Computed values

GaAlTe2 [#62] | r²SCAN+rVV10 | Al–Te nearest-neighbor distance 2.62 Å | Ga–Te nearest-neighbor distance 2.96 Å
Hf3Ti [#194] | r²SCAN | E_f 0.03 eV per atom
LaMn2Pt3 [#191] | r²SCAN | electronic density of states N(EF) with SO coupling 0.39 per eV per atom | cohesion energy calculated with SO coupling 5.13 eV per atom
W2OF8 [#1] | r²SCAN+U+rVV10 | shear modulus of elasticity 15.8 GPa | Young modulus 39.7 GPa | Poisson's ratio 0.25 | mass per unit volume 6.12 g/cm³ | bulk modulus (K) 21.2 GPa | elastic anisotropy (universal index) 3.2